Calculated properties

HSE06 gives Ti2RuAl3 (10-10) (P6_3/mmc, no. 194) (d_slab = 8.8 Å) (remark: doubtful: it includes the strain energy of another functional's geometry) a surface energy of 1.73 J/m².
r2SCAN gives the (110) surface of CuCr2O4 (I41/amd) (ending in half a plane of Cu over 2 O) a surface energy of 1.48 J/m².